{"compound": "intermetallic Ta3NbMo2", "space_group": "I4/mmm", "system": "ordered I4/mmm structure with 56% unlike-atom pairs", "method": "PET-OMAD-S (machine-learned potential)", "atomic volume [Å3/atom]": 16.7}
{"compound": "Na2AgAuSe2 (sodium silver gold selenide)", "space_group": "P-6m2", "method": "DFT (r2SCAN)", "atomic volume [Å3/atom]": 22.7}